PdSe in Fm-3m by PBE -> unit cell volume 150.2 Å³, number of formula units Z 4